DFT results

crystal; space group; method; result
BiO2; C2/c; r2SCAN+rVV10; net magnetization 0.00 μ_B/atom
Pd5SnSi; P4/mmm; DFT (r2SCAN); "interband part of Im ε(ω) at a photon energy of 3 eV 11; interband part of Im ε(ω) at a photon energy of 5 eV 5.7"